Computed values

compound; symmetry; system; theory; remark; result
LiSe; Cmce; -; GGA-PBEsol; -; "mass per unit volume 3.913 g/cc; mean distance to the closest neighbouring atom 2.561 Å; lattice constant a 7.494 Å; length of lattice vector b 7.463 Å; cell parameter along the c axis 5.215 Å; average nearest-neighbor distance at the 6-coordinate Li site 2.751 Å"
Sr2BaO3; P-3m1; O_i, in the growth that favours it most; r2SCAN with HSE06 band edges; further charges may be stable; formation energy with the Fermi level at midgap 1.24 eV